Simulation summary

Task: estimate the DFT-r2SCAN result for Sr2Cu2CmRuO9 (P3m1).
Answer: total magnetic moment 4.03 μB per formula unit, magnetisation μ0M 0.27 T and spin polarization at EF -68 %